Calculated properties

Formula & Symmetry & System & Functional & Remark & Result \\
\hline
CuGdSrTeS₂ & #63 & - & r²SCAN+rVV10 & - & conduction-band effective mass 0.81 m0 \\
(110)-oriented rutile MoO₂ surface & - & 6.5-Å-thick slab & HSE06 & doubtful: it includes the strain energy of another functional's geometry & E_surf 1.1 J m-2 \\
CuAg₂FeO₄ & #10 & neutral Ag-on-Cu antisite, supercell size: 32 atoms, reference: pure elements & r2SCAN & doubtful & energy of formation 1.9 eV \\
TlScS₂ & #166 & - & r2SCAN & - & ρ 5.580 g/cc; average nearest-neighbor distance 2.754 Å; lattice parameter along the a axis 3.798 Å; unit-cell edge length c 22.40 Å; mean distance between the scandium site and the 6 closest atoms 2.608 Å \\
Al₃CuAs₂Se₂ & #115 & - & r2SCAN & - & calculated minimum direct band gap 1.394 eV \\
SnPbSeS & #25 & - & PBEsol & - & average volume per atom 26 Å3/atom \\
Al₂InN₃ & #36 & - & HSE06 & - & magnetization M 0.0 μB/atom \\
LaPS₄ & #142 & Eu substituting for La, on the 8b lattice site at 0, 0.25, 0.12 & HSE06 & - & E(1−/0) - E_VBM 1.59 eV; E_CBM - E(1−/0) 1.94 eV \\